First-principles data

With PET-OMAD-S (machine-learned potential), we obtain for InAlPSb in P3m1 a conventional cell volume of 108.5 Å³, a number of formula units Z of 1 and a volume per atom of 27.12 Å³.
With r2SCAN+rVV10, we obtain for BaInSe in P4/nmm a cell volume V of 403.4 Å³ and a number of atoms in the cell of 12.